DFT results

Task: estimate the r²SCAN result for Pt2NiIn (I4/mmm).
Answer: colour CIELAB (L*) 81, colour CIELAB (a*) -1, colour CIELAB (b*) 0.00 and colour CIELAB (C*) 1

Task: estimate the r2SCAN+rVV10 result for LaYSiS5 (P21/c).
Answer: density 3.63 g/cm³, energy above competing phases 58 meV/atom and cohesive energy 5.41 eV/atom

Q: What does r2SCAN with spin–orbit coupling give for ErCuPb (P63mc) (remark: The undoped crystal's own electrons and holes change the coefficient by 10 μV/K or more up to 10²⁰ per cm³ at 300 K, up to 10²¹ at 600 K and up to 10²¹ at 900 K, and the second set's often at heavier doping and lower temperature too. Those values, of which some even have their sign reversed, hang on the overlap, and on giving electrons and holes the same relaxation time. r2SCAN can close a real gap. In the DFT code and without spin-orbit coupling, HSE06 gives these bands no gap)?
A: The undoped Seebeck coefficient (300 K) is -14 μV/K, the undoped Seebeck coefficient (600 K) is -26 μV/K and the undoped Seebeck coefficient (900 K) is -34 μV/K.

Q: What does r²SCAN give for Cu5Zn (C2/m)?
A: The shear modulus is 53.1 GPa, the Young's modulus is 143 GPa, the Poisson ratio is 0.34, the density is 9.02 g/cm³, the hydrostatic bulk modulus is 153 GPa and the universal anisotropy index is 2.1.

Q: What does r2SCAN+rVV10 give for a disordered solid solution of HfxCo1−xSe2 (x = 0.952) (P-3m1)?
A: The mixing energy is 18.9 meV/atom, the interaction parameter is 1.250 eV per shared site, the net spin moment is 0.00 μB/atom, the density is 7.38 g/cm³ and the volume above Vegard's law is 0.0 %.

Q: What does HSE06 give for the Sc–Si complex (ScSi–SiC) in 4H-SiC (remark: shallow levels aren't counted)?
A: The lowest stable charge is -1 e.

Task: estimate the HSE06 result for YInS2 (R-3m).
Answer: volume 25.8 Å³/atom

Q: What does MACE-MPA-0 (machine-learned potential) give for MgZn3O2S2 (C2)?
A: The transverse speed of sound in a polycrystal is 2.696 km/s and the elastic Debye temperature is 357.0 K.

Task: estimate the GGA-PBEsol result for Cd2SnPbPAs3 (P1) ((001) in-plane biaxial strain of +3%).
Answer: longest distance from Sn to its first shell of neighbours 2.644 Å and strain normal to the (001) plane -3.690 %

Task: estimate the HSE06 result for CdPb4S4Se (R3m).
Answer: volume 25.7 Å³/atom

Q: What does r²SCAN give for LiCa2Pd3 (R-3m)?
A: The width of hyperbolic range is 0.00 eV and the mean interband ε2 from 800 to 2500 nm is 28.

Task: estimate the r²SCAN result for InNbO4 (Pnc2).
Answer: vibrational free energy (50 K) 68 meV/atom, vibrational free energy (100 K) 66 meV/atom, vibrational free energy (200 K) 58 meV/atom, vibrational free energy (298 K) 42 meV/atom, vibrational free energy (600 K) -42 meV/atom and vibrational free energy (1000 K) -209 meV/atom